Calculated properties

LiV₆OF₂₃ (P1)
functional: r2SCAN+U+rVV10
remark: the magnetic order is undecided
total spin moment per formula unit: 2.00 μB

Fe₆Co₂Al (P3̄m1)
functional: r2SCAN
net magnetic moment per f.u.: 18.42 μ_B

SrMgSiS₄ (I4̄)
functional: HSEsol
net magnetic moment: 0.00 μB/formula unit

breathing pyrochlore CuGaCr₄S₈
functional: LDA
remark: other calculations of this phase find no net moment
magnetic moment: 11.71 μB per formula unit

BiTe2 (C2/m)
functional: r2SCAN+rVV10
magnetic moment: 0.00 μB per formula unit

KAlBi (Immm)
functional: r2SCAN
magnetic moment per formula unit: 0.00 μB

V2MnFe (P4/mmm)
functional: r2SCAN
total spin moment per formula unit: 1.0 μB

Cs₂Ni₂Cu₄P₅ (I4/mmm)
functional: PBEsol
total spin moment per formula unit: 0.00 μB

BeGeN₂ (P4₁2₁2)
functional: r2SCAN
net moment: 0.00 μB/formula unit

BaMnC (P4/nmm)
functional: r2SCAN+rVV10
magnetic moment: 0.00 μB per formula unit

ScMn₂Pd₈ (C2/m)
functional: r2SCAN
net magnetic moment: 0.00 μB per formula unit

Sc₂Hf₃N₄ (Immm)
functional: r2SCAN
net moment per formula unit: 0.00 μB

CoF2 (P42/mnm)
functional: revPBE
remark: in its own antiferromagnetic order
magnetic moment: 0.00 μB/formula unit

OsPt₁₅Si₈ (F4̄3m)
functional: r2SCAN
magnetic moment: 0.00 μB per formula unit

TaVMo₂B₄ (Pm)
functional: r2SCAN
total magnetic moment: 0.00 μB per formula unit

mercury peroxide (HgO₂) (C2/m)
functional: HSE06
magnetic moment: 0.00 μB/formula unit

Ti₄Ta₂C₅ (C2/m)
functional: r2SCAN
magnetic moment: 0.00 μB/formula unit

ErCu₄Cd (F4̄3m)
functional: r2SCAN
remark: 4f moments left out
total magnetic moment: 0.00 μB per formula unit

Ta₄B₃ (Cmcm)
functional: r2SCAN
net magnetic moment: 0.00 μB per formula unit

C₅H₇ON₃S·3H₂O (P1̄)
functional: r2SCAN+rVV10
magnetic moment per formula unit: 0.00 μB

NbMoO5 (Amm2)
functional: PBEsol
remark: another spin order may be lower
net magnetic moment per f.u.: 0.57 μ_B

K₃In₄Bi₄ (Immm)
functional: r2SCAN+rVV10
net moment: 0.00 μB/formula unit

tetragonal Mn₂NiGa (I4̄m2)
functional: r2SCAN
magnetic moment per formula unit: 0.6 μB

TlGaO₃ (Pna2₁)
functional: HSE06
total spin moment: 0.00 μB per formula unit